Q: What does PBEsol give for KLiCdO2 (potassium lithium cadmium oxide) (P3m1, trigonal)?
A: The θ_D from the mean sound velocity is 373.4 K.

Q: What does r2SCAN give for Co2In2Ga intermetallic (Immm, orthorhombic)?
A: The Curie temp. is 230 K, the mean-field estimate of the ordering temperature is 737 K, the Curie–Weiss temperature is 737 K and the width of the magnon spectrum is 819 meV.